First-principles data

Q: What does DFT-r2SCAN give for monoclinic Zr4Ir3Pd (Pm)?
A: The density of states at the Fermi energy is 0.74 per eV per atom.

Q: What does DFT-r2SCAN give for orthorhombic TmCo5P3 (Pnma)?
A: The density of states at the Fermi energy is 0.38 per eV per atom.

Task: estimate the DFT-r2SCAN result for Cr2SiB2 (Cmmm).
Answer: density of states at the Fermi energy 0.29 per eV per atom

Q: What does r2SCAN+rVV10 give for monoclinic Ba3Cd2Sb4 (C2/m)?
A: The density of states at the Fermi energy is 0.11 per eV per atom.

Task: estimate the DFT-r2SCAN result for trigonal ordered Ba0.5Ca0.5PdP (P-3m1).
Answer: density of states at the Fermi energy 0.58 per eV per atom

Q: What does DFT-r2SCAN give for tetragonal Zr5Nb2 (I4/mmm)?
A: The density of states at the Fermi energy is 1.44 per eV per atom.

Task: estimate the DFT-r2SCAN result for monoclinic Fe13Ga9 (C2/m).
Answer: density of states at the Fermi energy 0.42 per eV per atom

Task: estimate the DFT-r2SCAN result for monoclinic Au4AlGe (C2/c).
Answer: density of states at the Fermi energy 0.33 per eV per atom